Calculated properties

Crystal  Symmetry  Method  Result
orthorhombic Er5Si2Sb2  Cmce, orthorhombic  DFT-LDA  density 8.99 g cm⁻³; electronic DOS g(EF) 0.74 per eV per atom
hexagonal Al9Os2Ba  P6/mmm, hexagonal  r2SCAN meta-GGA  density 5.36 g cm⁻³; E_compound − E_competing phases 40 meV per atom; cohesive energy (E_coh) 4.62 eV per atom; electronic DOS g(EF) 0.38 per eV per atom